Calculations on AuCu₁₄Ni (space group Amm2) with r²SCAN yield a worst-axis ρ0λ of 11.0 ×10⁻¹⁶ Ω m².

Calculations on Zn₅Ni₃ (space group I4/mmm) with r²SCAN yield a worst-axis ρ0λ of 13.5 ×10⁻¹⁶ Ω m².